formula & symmetry & system & functional & highest long-lived on-site d-electron moment in the paramagnetic (PM) phase [μB] & max. d-shell μ_inst [μB] & quasi-particle mass in units of the bare band mass \\
\hline
PdO2F5 & #1 & at 1.5 GPa & PBEsol+DMFT & 0.034 & 1.021 & 1.004 \\
Ti2WGa2 & P4/mbm & - & PBEsol+DMFT & 0.090 & 1.608 & 1.099 \\